DFT results

| formula | space group | method | conventional cell volume (Z = 1) [Å³] | volume per atom [Å³] |
|---|---|---|---|---|
| Cu2OSe | P-4m2 | GGA-PBE | 62.27 | 15.57 |